Simulation summary

At the G0W0 from r2SCAN level, Zn<sub>3</sub>SeS<sub>2</sub> in Cc shows a bandgap calculated with G0W0 of 3.37 eV.